compound & space group & theory & result \\
\hline
Ag$_{2}$CdSiTe$_{3}$Se & Cm & r2SCAN meta-GGA & conventional cell volume 480.2 Å³; number of atoms in the cell 16; volume per atom 30.01 Å³ \\
cesium sodium molybdenum fluoride (Cs$_{2}$NaMoF$_{6}$) & Fm$\bar{3}$m & DFT-LDA & conventional cell volume 633.2 Å³; number of formula units Z 4 \\
Ge$_{3}$C$_{5}$ & Cm & TPSS & conventional cell volume (Z = 2) 170.7 Å³ \\
MoW$_{3}$ intermetallic & P4/mmm & MACE-MPA-0 (machine-learned potential) & conventional cell volume 63.70 Å³; number of atoms in the cell 4 \\
TiCoPtRu intermetallic & Pmmm & DFT (PBEsol) & conventional cell volume (Z = 1) 52.53 Å³; volume per atom 13.13 Å³ \\
NaCuInGaO$_{4}$ & P3m1 & SevenNet-0 (machine-learned potential) & conventional cell volume 108.3 Å³; number of atoms in the cell 8 \\
titanium tungsten silicide (TiW$_{3}$Si$_{2}$) & P4mm & r2SCAN meta-GGA & conventional cell volume (6 atoms) 88.26 Å³ \\
Li$_{3}$Ti$_{3}$V$_{5}$Co$_{8}$Si$_{8}$ & Pmm2 & r2SCAN meta-GGA & conventional cell volume 334.3 Å³; number of atoms in the cell 27; volume per atom 12.38 Å³ \\
W2Zr2Se7Te & P3m1 & rev-vdW-DF2 & conventional cell volume (12 atoms) 280.0 Å³ \\
FeB-type HfSi & Pnma & r2SCAN meta-GGA & conventional cell volume 135.4 Å³; number of atoms in the cell 8 \\
ScOF (scandium oxide fluoride) & Pmmn & rev-vdW-DF2 & conventional cell volume 71.46 Å³; number of formula units Z 2 \\
tin phosphide (Sn$_{3}$P$_{4}$) & R$\bar{3}$m & DFT (PBEsol) & conventional cell volume (hexagonal axes) 501.2 Å³; number of formula units Z 3 \\
LaRhH3 & Cmcm & r2SCAN meta-GGA & conventional cell volume 234.6 Å³; number of atoms in the cell 20; volume per atom 11.73 Å³ \\
NaCa2Ga2N2H & I4/mmm & r2SCAN meta-GGA & conventional cell volume (Z = 2) 245.8 Å³ \\
hafnium nickel iridium boride (Hf$_{2}$Ni$_{2}$Ir$_{4}$B) & I4/mmm & r2SCAN meta-GGA & conventional cell volume (18 atoms) 247.7 Å³ \\
MnFe$_{3}$ intermetallic & R$\bar{3}$m & DFT (PBEsol) & conventional cell volume (hexagonal axes, Z = 3) 130.5 Å³ \\
Ni3Al2Bi & P-6m2 & DFT (PBEsol) & conventional cell volume 92.81 Å³; number of atoms in the cell 6; volume per atom 15.47 Å³ \\
thallium praseodymium yttrium selenide (Tl$_{3}$PrY$_{2}$Se$_{6}$) & C2/m & r²SCAN+rVV10 & conventional cell volume (24 atoms) 703.7 Å³; volume per atom 29.32 Å³ \\
thallium lead telluride (Tl$_{4}$PbTe$_{3}$) & I4/mcm & AM05 & conventional cell volume (Z = 4) 1018 Å³ \\
AgCuSn & I4/mmm & r2SCAN meta-GGA & conventional cell volume 221.1 Å³; number of atoms in the cell 12 \\
MgLiBi intermetallic & P4/nmm & PET-OMat-S (machine-learned potential) & conventional cell volume (6 atoms) 140.9 Å³; volume per atom 23.48 Å³ \\
Ta4Mo3Pt & Pmmm & MACE-MPA-0 (machine-learned potential) & conventional cell volume 134.9 Å³; number of atoms in the cell 8; volume per atom 16.87 Å³ \\
Ti$_{3}$Mo$_{13}$ intermetallic & Amm2 & MACE-MPA-0 (machine-learned potential) & conventional cell volume (32 atoms) 504.8 Å³ \\
NiP$_{2}$ (nickel diphosphide) & Pnnm & DFT (PBEsol) & conventional cell volume 80.59 Å³; number of formula units Z 2 \\
CsMgBeBr5 & P1 & r2SCAN meta-GGA & conventional cell volume 268.6 Å³; number of atoms in the cell 8; volume per atom 33.57 Å³ \\
silver iron selenide (AgFeSe$_{2}$) & P$\bar{4}$m2 & r²SCAN+rVV10 & conventional cell volume (4 atoms) 94.44 Å³ \\
Y$_{2}$FeAl$_{3}$ intermetallic & R$\bar{3}$m & PET-OMat-S (machine-learned potential) & conventional cell volume (hexagonal axes) 343.2 Å³; number of formula units Z 3; volume per atom 19.07 Å³ \\
C14 SrMg$_{2}$ & - & MACE-MPA-0 (machine-learned potential) & conventional cell volume (Z = 4) 377.9 Å³ \\
SbSiSe$_{3}$ & P2$_{1}$/c & HSE06+D3 & conventional cell volume (20 atoms) 486.2 Å³ \\
YAgOS & R-3m & r2SCAN meta-GGA & conventional cell volume (hexagonal axes) 417.3 Å³; number of atoms in the cell 24 \\
Ta3SI7 & P-3m1 & r²SCAN+rVV10 & conventional cell volume (Z = 2) 675.0 Å³; volume per atom 30.68 Å³ \\
Ti$_{8}$Ir$_{5}$Ag$_{3}$Sn$_{6}$As$_{2}$ & I$\bar{4}$3m & HSEsol & conventional cell volume (Z = 4) 1798 Å³ \\